Simulation summary

r2SCAN+rVV10 with HSE06 band edges run on 2H-tin disulfide, Cl atom occupying a S lattice site (ClS), optimal growth conditions for forming the defect (remark: further charges may be stable) finished: formation energy with Fermi level at valence band top (charge +1) = -1.21 eV
r2SCAN with HSE06 band edges run on dinickel boride/InAlAs₂(110) contact (remark: this method failed its lab check) finished: electron barrier = 0.48 eV, hole barrier = 0.88 eV
r2SCAN run on triclinic Nb₂TaTi₄Hf₂ (P1̄, no. 2) finished: elastic constant (C11) = 185 GPa, elastic constant (C12) = 107 GPa, elastic constant (C13) = 82.1 GPa, elastic constant (C22) = 197 GPa, elastic constant (C23) = 98.3 GPa, elastic constant (C33) = 220 GPa
r2SCAN run on tetragonal calcium sulfoaluminate (I4̄, no. 82) finished: quadrupole coupling size (S) = 0.288 MHz, highest NQR line (S) = 0.144 MHz
r2SCAN+rVV10 run on YTe (P-6m2) finished: states at the Fermi level per eV per atom of its element (Y 4d) = 0.50, states at the Fermi level per eV per atom of its element (Te 5s) = 0.003, states at the Fermi level per eV per atom of its element (Te 5p) = 0.027
r2SCAN run on rhombohedral yttrium formate (R3m, no. 160) (remark: signs depend on the cell's orientation) finished: Pockels coefficient (r22) = -2.43 pm/V, Pockels coefficient (r51) = -1.40 pm/V, Pockels coefficient (r33) = 1.15 pm/V, Pockels coefficient (r13) = -0.71 pm/V
r2SCAN run on monoclinic lithium tetrachloroaurate (C2/c, no. 15) finished: elastic constant (C44) = 9.9 GPa, elastic constant (C55) = 6.1 GPa, elastic constant (C66) = 8.5 GPa, elastic constant (C15) = 4.1 GPa, elastic constant (C25) = 2.8 GPa, elastic constant (C35) = 1.3 GPa
r2SCAN run on ScHf3N2 (P-3m1) finished: bulk modulus = 158 GPa
r2SCAN run on Ca2Y2AgAuTe6 (Amm2), +2% biaxial strain in the (001) plane finished: volume = 30 Å³ per atom
r2SCAN run on orthorhombic Bi₂Pd₃As (Cmc2₁, no. 36) finished: electrons per atom (filled shells, Pd 4d) = 9.3, band centre from the Fermi level (filled shells, Pd 4d) = -3.38 eV, electrons per atom (filled shells, Bi 6s) = 1.8, band centre from the Fermi level (filled shells, Bi 6s) = -11.08 eV, electrons per atom (filled shells, Bi 6p) = 3.1, band centre from the Fermi level (filled shells, Bi 6p) = -3.38 eV
r2SCAN+rVV10 run on monoclinic Bi₃Ca₈Sb₃ (C2, no. 5), temperature: 600 K finished: frequency below which heat is carried (50%) = 30 cm-1, frequency below which heat is carried (90%) = 71 cm-1
r2SCAN+rVV10 run on film of cubic tantalum carbide (100) on trigonal hafnium diselenide (0001) (remark: this method failed a lab check: work of separation) finished: work of separation = 0.87 J/m²
r2SCAN run on orthorhombic VRb₂Cl₃F(100) slab (Immm, no. 71), d_slab = 4.2 Å (remark: not the ground state) finished: net moment = 0.4 μB per atom
r2SCAN run on cubic NiSb₃ (Im3̄, no. 204) finished: superconducting temperature at other mu star (0.10) = 0.73 K, superconducting temperature at other mu star (0.16) = 0.13 K
r2SCAN run on tetragonal thorium tetraboride (P4/mbm, no. 127) finished: states at Fermi level with spin-orbit coupling = 0.20 per eV per atom
r2SCAN run on B2 CuPd(110) slab, top layer CuPd, then CuPd finished: surface energy = 1.6 J/m²